With r²SCAN, we obtain for Zn9Ni3Y [C2/m, #12] an energy above the ground-state hull of 26 meV atom⁻¹, an atomization energy per atom of 2.70 eV atom⁻¹, a Fermi-level density of states of 0.43 per eV per atom, an unrenormalised electronic heat capacity coefficient of 13.1 mJ/(mol K²) and a crystallographic density Dx of 7.76 g/cm³.

With r²SCAN, we obtain for Ce3Ru2Au2Si4 [Immm] an energy above the ground-state hull of 0.0 meV atom⁻¹, an atomization energy per atom of 5.46 eV atom⁻¹, a Fermi-level density of states of 0.57 per eV per atom, an unrenormalised electronic heat capacity coefficient of 14.9 mJ/(mol K²), a crystallographic density Dx of 8.53 g/cm³ and a formation energy with SOC of -0.936 eV atom⁻¹.

Calculations on In2Au2Ba7 [Cmmm, #65] with r²SCAN yield an energy above the ground-state hull of 86 meV atom⁻¹, an atomization energy per atom of 2.81 eV atom⁻¹, a Fermi-level density of states of 1.02 per eV per atom, an unrenormalised electronic heat capacity coefficient of 26.5 mJ/(mol K²), a crystallographic density Dx of 5.44 g/cm³ and a formation energy with SOC of -0.461 eV atom⁻¹.

With r²SCAN, we obtain for Ir3BaGe2 [P6/mmm, #191] an energy above the ground-state hull of 90 meV atom⁻¹, an atomization energy per atom of 5.69 eV atom⁻¹, a Fermi-level density of states of 0.30 per eV per atom, an unrenormalised electronic heat capacity coefficient of 4.32 mJ/(mol K²), a crystallographic density Dx of 12.93 g/cm³ and a formation energy with SOC of -0.468 eV atom⁻¹.

With r²SCAN, we obtain for Sn2Au4K [I-4c2, #120] an energy above the ground-state hull of 23 meV atom⁻¹, an atomization energy per atom of 3.24 eV atom⁻¹, a Fermi-level density of states of 0.30 per eV per atom, an unrenormalised electronic heat capacity coefficient of 4.97 mJ/(mol K²), a crystallographic density Dx of 10.68 g/cm³ and a formation energy with SOC of -0.229 eV atom⁻¹.

Calculations on Pd8Mn2Si [Immm, #71] with r²SCAN yield an energy above the ground-state hull of 56 meV atom⁻¹, an atomization energy per atom of 4.41 eV atom⁻¹, a Fermi-level density of states of 0.29 per eV per atom, an unrenormalised electronic heat capacity coefficient of 7.6 mJ/(mol K²) and a crystallographic density Dx of 9.91 g/cm³.

Calculations on AlPtTb [Pnma, #62] with r²SCAN (remark: 4f levels left out) yield an energy above the ground-state hull of 0.0 meV atom⁻¹, a Fermi-level density of states of 0.47 per eV per atom, an unrenormalised electronic heat capacity coefficient of 3.30 mJ/(mol K²), a crystallographic density Dx of 10.73 g/cm³ and a formation energy with SOC of -1.238 eV atom⁻¹.

As measured, TaB2 (P6/mmm) has a cohesive energy of 502.9 kcal/mol (derived from formation enthalpy at 298 K) and a formation enthalpy of -209.2 kJ/mol, or -0.72274 eV/atom (298 K). As measured, TaB2 (hexagonal, P6/mmm) has a density of 12.54 g/cm³ (theoretical density from lattice). Calculations on tantalum diboride (TaB2) [I4_1/amd, #141] with r²SCAN yield an energy above the ground-state hull of 75 meV atom⁻¹, an atomization energy per atom of 7.45 eV atom⁻¹, a Fermi-level density of states of 0.30 per eV per atom, an unrenormalised electronic heat capacity coefficient of 2.16 mJ/(mol K²), a crystallographic density Dx of 12.32 g/cm³ and a formation energy with SOC of -0.663 eV atom⁻¹.

Calculations on Pd2GeSi [P21/m] with r²SCAN yield an energy above the ground-state hull of 48 meV atom⁻¹, an atomization energy per atom of 4.65 eV atom⁻¹, a Fermi-level density of states of 0.25 per eV per atom, an unrenormalised electronic heat capacity coefficient of 2.40 mJ/(mol K²) and a crystallographic density Dx of 8.42 g/cm³.

With r²SCAN, we obtain for Pt6Ba2BSb [R-3m, #166] an energy above the ground-state hull of 50 meV atom⁻¹, an atomization energy per atom of 5.39 eV atom⁻¹, a Fermi-level density of states of 0.43 per eV per atom, an unrenormalised electronic heat capacity coefficient of 10.0 mJ/(mol K²), a crystallographic density Dx of 12.8 g/cm³ and a formation energy with SOC of -0.654 eV atom⁻¹.

Calculations on Sc4SeS3 [P6_3/mmc, #194] with r²SCAN yield an energy above the ground-state hull of 12 meV atom⁻¹, an atomization energy per atom of 5.50 eV atom⁻¹, a Fermi-level density of states of 0.42 per eV per atom, an unrenormalised electronic heat capacity coefficient of 7.92 mJ/(mol K²) and a crystallographic density Dx of 4.02 g/cm³.

Calculations on Rh6SiB3 [P21/m] with r²SCAN yield an energy above the ground-state hull of 62 meV atom⁻¹, an atomization energy per atom of 6.03 eV atom⁻¹, a Fermi-level density of states of 0.57 per eV per atom, an unrenormalised electronic heat capacity coefficient of 13.5 mJ/(mol K²) and a crystallographic density Dx of 9.46 g/cm³.

In the lab, ZrB2 (P6/mmm) shows a cohesive energy of 7.11 eV per atom (hexagonal, atomization energy from thermochemical data at 298 K), a Sommerfeld coefficient of 0.93 mJ/(mol K²) and a density of 6.1 g/cm³ (pore-free). With r²SCAN, we obtain for AlB2-type zirconium diboride (ZrB2) an energy above the ground-state hull of 0.0 meV atom⁻¹, an atomization energy per atom of 7.09 eV atom⁻¹, a Fermi-level density of states of 0.09 per eV per atom, an unrenormalised electronic heat capacity coefficient of 0.66 mJ/(mol K²) and a crystallographic density Dx of 6.07 g/cm³.

Calculations on Ba3Ag5 [Cmcm] with r²SCAN yield an energy above the ground-state hull of 5 meV atom⁻¹, an atomization energy per atom of 2.84 eV atom⁻¹, a Fermi-level density of states of 0.45 per eV per atom, an unrenormalised electronic heat capacity coefficient of 8.40 mJ/(mol K²) and a crystallographic density Dx of 6.27 g/cm³.

With r2SCAN+rVV10, we obtain for ZnMnBaP [P4/nmm, #129] an energy above the ground-state hull of 129 meV atom⁻¹, an atomization energy per atom of 3.38 eV atom⁻¹, a Fermi-level density of states of 0.44 per eV per atom, an unrenormalised electronic heat capacity coefficient of 4.12 mJ/(mol K²) and a crystallographic density Dx of 5.03 g/cm³.

With r²SCAN, we obtain for Sr2Ge3 [Cmcm, #63] an energy above the ground-state hull of 58 meV atom⁻¹, an atomization energy per atom of 3.62 eV atom⁻¹, a Fermi-level density of states of 0.43 per eV per atom, an unrenormalised electronic heat capacity coefficient of 5.05 mJ/(mol K²) and a crystallographic density Dx of 4.80 g/cm³.

Calculations on Sn8Ag3Ba3 [C2/m, #12] with r²SCAN yield an energy above the ground-state hull of 88 meV atom⁻¹, an atomization energy per atom of 3.29 eV atom⁻¹, a Fermi-level density of states of 0.31 per eV per atom, an unrenormalised electronic heat capacity coefficient of 10.4 mJ/(mol K²), a crystallographic density Dx of 6.96 g/cm³ and a formation energy with SOC of -0.380 eV atom⁻¹.

With r²SCAN, we obtain for AlAuSr [P6_3/mmc, #194] an energy above the ground-state hull of 61 meV atom⁻¹, an atomization energy per atom of 3.56 eV atom⁻¹, a Fermi-level density of states of 0.64 per eV per atom, an unrenormalised electronic heat capacity coefficient of 4.53 mJ/(mol K²), a crystallographic density Dx of 6.62 g/cm³ and a formation energy with SOC of -0.644 eV atom⁻¹.

With r²SCAN, we obtain for Mg3Au2Ga4 [C2/m] an energy above the ground-state hull of 22 meV atom⁻¹, an atomization energy per atom of 2.92 eV atom⁻¹, a Fermi-level density of states of 0.29 per eV per atom, an unrenormalised electronic heat capacity coefficient of 6.12 mJ/(mol K²), a crystallographic density Dx of 7.47 g/cm³ and a formation energy with SOC of -0.338 eV atom⁻¹.

Calculations on MnLi2SbSe4 [P2/m, #10] with r²SCAN yield an energy above the ground-state hull of 33 meV atom⁻¹, an atomization energy per atom of 3.22 eV atom⁻¹, a Fermi-level density of states of 0.42 per eV per atom, an unrenormalised electronic heat capacity coefficient of 7.92 mJ/(mol K²), a crystallographic density Dx of 4.99 g/cm³ and a formation energy with SOC of -0.834 eV atom⁻¹.

Calculations on Rh6ScAs4 [P-6m2, #187] with r²SCAN yield an energy above the ground-state hull of 28 meV atom⁻¹, an atomization energy per atom of 5.07 eV atom⁻¹, a Fermi-level density of states of 0.50 per eV per atom, an unrenormalised electronic heat capacity coefficient of 12.9 mJ/(mol K²) and a crystallographic density Dx of 9.54 g/cm³.

Calculations on LaPd2Ga2 [I4/mmm] with r²SCAN yield an energy above the ground-state hull of 35 meV atom⁻¹, an atomization energy per atom of 4.40 eV atom⁻¹, a Fermi-level density of states of 0.71 per eV per atom, an unrenormalised electronic heat capacity coefficient of 8.40 mJ/(mol K²) and a crystallographic density Dx of 8.27 g/cm³.

With r2SCAN+rVV10, we obtain for Ba3Sb2F [Cmcm] an energy above the ground-state hull of 65 meV atom⁻¹, an atomization energy per atom of 4.17 eV atom⁻¹, a Fermi-level density of states of 0.27 per eV per atom, an unrenormalised electronic heat capacity coefficient of 3.84 mJ/(mol K²), a crystallographic density Dx of 5.43 g/cm³ and a formation energy with SOC of -1.981 eV atom⁻¹.

With r²SCAN, we obtain for Cr6RuIr5 [Immm] an energy above the ground-state hull of 40 meV atom⁻¹, an atomization energy per atom of 5.40 eV atom⁻¹, a Fermi-level density of states of 1.29 per eV per atom, an unrenormalised electronic heat capacity coefficient of 36.5 mJ/(mol K²), a crystallographic density Dx of 14 g/cm³ and a formation energy with SOC of -0.170 eV atom⁻¹.

With r²SCAN, we obtain for Pd4Hf2ScGe4 [Immm, #71] an energy above the ground-state hull of 46 meV atom⁻¹, an atomization energy per atom of 5.19 eV atom⁻¹, a Fermi-level density of states of 0.45 per eV per atom, an unrenormalised electronic heat capacity coefficient of 11.7 mJ/(mol K²), a crystallographic density Dx of 9.96 g/cm³ and a formation energy with SOC of -0.762 eV atom⁻¹.

Calculations on NbMgSc [P4/nmm, #129] with r²SCAN yield an energy above the ground-state hull of 26 meV atom⁻¹, an atomization energy per atom of 4.06 eV atom⁻¹, a Fermi-level density of states of 0.70 per eV per atom, an unrenormalised electronic heat capacity coefficient of 4.92 mJ/(mol K²) and a crystallographic density Dx of 4.14 g/cm³.

With r²SCAN, we obtain for Sn6Nb6Hf [P6/mmm, #191] an energy above the ground-state hull of 0.0 meV atom⁻¹, an atomization energy per atom of 5.20 eV atom⁻¹, a Fermi-level density of states of 0.40 per eV per atom, an unrenormalised electronic heat capacity coefficient of 12.3 mJ/(mol K²), a crystallographic density Dx of 8.83 g/cm³ and a formation energy with SOC of -0.242 eV atom⁻¹.

With r²SCAN, we obtain for Ru3LaSi2 [P6/mmm, #191] an energy above the ground-state hull of 94 meV atom⁻¹, an atomization energy per atom of 6.05 eV atom⁻¹, a Fermi-level density of states of 0.26 per eV per atom, an unrenormalised electronic heat capacity coefficient of 3.60 mJ/(mol K²) and a crystallographic density Dx of 8.27 g/cm³.

Calculations on ScGa2 [P6/mmm] with r²SCAN yield an energy above the ground-state hull of 12 meV atom⁻¹, an atomization energy per atom of 3.85 eV atom⁻¹, a Fermi-level density of states of 0.37 per eV per atom, an unrenormalised electronic heat capacity coefficient of 2.58 mJ/(mol K²) and a crystallographic density Dx of 5.84 g/cm³.

Calculations on Ga5FeSc3 [Amm2, #38] with r²SCAN yield an energy above the ground-state hull of 35 meV atom⁻¹, an atomization energy per atom of 3.99 eV atom⁻¹, a Fermi-level density of states of 0.42 per eV per atom, an unrenormalised electronic heat capacity coefficient of 8.91 mJ/(mol K²) and a crystallographic density Dx of 5.78 g/cm³.

With r²SCAN, we obtain for SnPt9Zr2 [P4/mmm, #123] an energy above the ground-state hull of 0.0 meV atom⁻¹, an atomization energy per atom of 6.36 eV atom⁻¹, a Fermi-level density of states of 0.18 per eV per atom, an unrenormalised electronic heat capacity coefficient of 5.2 mJ/(mol K²), a crystallographic density Dx of 17.47 g/cm³ and a formation energy with SOC of -0.846 eV atom⁻¹.

With r²SCAN, we obtain for La12Pd5Sn [Immm] an energy above the ground-state hull of 32 meV atom⁻¹, an atomization energy per atom of 4.52 eV atom⁻¹, a Fermi-level density of states of 0.95 per eV per atom, an unrenormalised electronic heat capacity coefficient of 40.1 mJ/(mol K²), a crystallographic density Dx of 6.92 g/cm³ and a formation energy with SOC of -0.581 eV atom⁻¹.